First-principles data

crystal	symmetry	theory	result
Sr2CdGe2OS6	P-42_1m	DFT-PBEsol	unit-cell volume 565.6 Å³; number of formula units Z 2
ilmenite-type CuVO3	R-3	DFT (r2SCAN)	volume of the conventional unit cell (hexagonal axes, 30 atoms) 295.8 Å³
Ba-Ga-Al compound BaGa2Al2	I4/mmm	DFT (r2SCAN)	cell volume 224.4 Å³; number of formula units Z 2; volume per atom 22.44 Å³
La-Sc-Zr compound LaSc6Zr2	P-6m2	DFT (r2SCAN)	volume of the conventional unit cell (9 atoms) 233.2 Å³
indium pyrosilicate (In2Si2O7)	C2/m	MS1	volume of the conventional unit cell (Z = 2) 267.1 Å³; volume per atom 12.14 Å³
ZnMg2S2Se	C2	DFT-PBEsol	unit-cell volume 222.1 Å³; number of formula units Z 2
Ta-Co-Sn compound TaCoSn	P-62m	DFT-PBEsol	volume of the conventional unit cell 142.6 Å³; number of formula units Z 3
PbZrO4	I41/a	PBE0	unit cell volume 288.2 Å³; number of formula units Z 4; volume per atom 12.01 Å³
Sc4SbAs3Se8Te4	R3m	DFT (LDA)	conventional cell volume (hexagonal axes, Z = 3) 1446 Å³
VTlF3	Pm-3m	AM05	volume of the unit cell (5 atoms) 72.40 Å³; volume per atom 14.48 Å³
Co5Pd2	C2/m	PET-OMat-S (machine-learned potential)	conventional cell volume 171.9 Å³; number of formula units Z 2
NaBe4Bi3	R-3m	DFT-PBEsol	unit cell volume (hexagonal axes) 514.8 Å³; number of formula units Z 3; volume per atom 21.45 Å³